Computed values

Task: estimate the DFT-PBEsol result for AlY2Si2 [Immm, orthorhombic] (-1% biaxial strain parallel to (001)).
Answer: density of electronic states g(E) within roughly 0.2 eV on either side of the Fermi level 0.469 states/eV per atom, elastic strain energy 2.333 meV/atom and mean biaxial stress (tension positive) -1.907 GPa

Task: estimate the rev-vdW-DF2 result for GeS2 [P63/mmc].
Answer: density of electronic states g(E) within roughly 0.2 eV on either side of the Fermi level 0.405 states/eV per atom and energy relative to the P3121 phase 318.4 meV/atom

Task: estimate the DFT-r2SCAN result for Ti3MoN4 [R-3m] (+1% biaxial strain in the (0001) plane).
Answer: density of electronic states g(E) within roughly 0.2 eV on either side of the Fermi level 0.465 states/eV per atom, elastic strain energy 2.759 meV/atom and mean biaxial stress (tension positive) 4.833 GPa

Q: What does r2SCAN+rVV10 give for Pt2ZrSe6 [P-3m1, trigonal] (at 8 GPa)?
A: The density of electronic states g(E) within roughly 0.2 eV on either side of the Fermi level is 0.143 states/eV per atom.

Q: What does mBEEF give for ordered WSe0.5Te1.5 [Pm, monoclinic]?
A: The density of electronic states g(E) within roughly 0.2 eV on either side of the Fermi level is 0.178 states/eV per atom.

Q: What does DFT (LDA) give for CdIr5 [P4/mmm, tetragonal]?
A: The density of electronic states g(E) within roughly 0.2 eV on either side of the Fermi level is 0.946 states/eV per atom.

Q: What does DFT-PBEsol give for Ni5Pd [P4/mmm]?
A: The density of electronic states g(E) within roughly 0.2 eV on either side of the Fermi level is 1.667 states/eV per atom, the spin polarization ratio near the Fermi energy is -78.70 %, the VRH shear modulus G is 96.81 GPa, the Young's modulus E in the Hill approximation is 253.6 GPa, the elastic constant C11 is 369.5 GPa and the elastic constant C12 is 119.6 GPa.

Q: What does DFT (LDA) give for Mg3RhCd2 [P4/mmm] (on the lattice of Mg3RhAg2)?
A: The density of electronic states g(E) within roughly 0.2 eV on either side of the Fermi level is 0.293 states/eV per atom.